Simulation summary

VTiNbS6 (Cm), [010] axis strained uniaxially by -1.5%
functional: rev-vdW-DF2
net magnetic moment: 0.18 μB per atom

CsCl-type ScAl
functional: r²SCAN
volume: 19.1 Å³ per atom

Ca2Pt2Ga (Immm), lattice parameters set to Ca2Pt2Sn values
functional: r²SCAN
resistivity at 300 K: 19.4 μΩ cm

C12H17FN2O3 (P-1)
functional: r²SCAN+rVV10
bulk over shear modulus: 2.35
longitudinal sound speed: 3.75 km/s
transverse sound speed: 1.95 km/s
mean sound speed: 2.19 km/s
Debye temperature: 320 K
minimum lattice thermal conductivity: 1.0 W/(m K)

NbW2Mo3 (Cmmm), (010) face, 19.0 Å thick film
functional: HSE
density of states within about 0.2 eV of the Fermi level: 0.632 states/eV per atom

Ba2NiSb2 (C2/m)
functional: r²SCAN+rVV10
interband ε2 (0.5 eV): 14
interband ε2 (0.75 eV): 6.3
interband ε2 (1 eV): 6.0
interband ε2 (1.25 eV): 15
interband ε2 (1.5 eV): 15
interband ε2 (2 eV): 9.6

Na2CuAs (Cmcm)
functional: HSE06 with spin–orbit coupling
undoped conductivity over relaxation time (600 K): 2e-05 ×10¹⁸ per Ω m s
undoped conductivity over relaxation time (900 K): 0.0028 ×10¹⁸ per Ω m s

orthorhombic MgSiN2 (Pna21), substitutional yttrium impurity at the magnesium site, substituted fraction x = 1/8
functional: GGA-PBEsol
remark: doubtful: differences from other cells or methods may come from unequal k-meshes, smearings or other settings
largest spin moment on one atom: 0.192 μB

Yb2Ni12As7 (P-6)
functional: r²SCAN
electrons per atom (filled shells, Yb 5d): 2.3
electrons per atom (filled shells, Yb 4f): 13.7
band centre from the Fermi level (filled shells, Yb 4f): -0.41 eV
electrons per atom (filled shells, Ni 3d): 8.9
band centre from the Fermi level (filled shells, Ni 3d): -2.15 eV
electrons per atom (filled shells, As 4s): 1.5

scheelite LuNbO4 (I41/a), (101) face, terminated by O over Lu, from the bulk band edges
functional: HSE
surface electron affinity: 1.35 eV

FePd6Au5 (Cmmm)
functional: GGA-PBEsol
volume: 15.4 Å³ per atom

Sc2MnRh3 (Cmmm)
functional: r²SCAN
bulk modulus: 157 GPa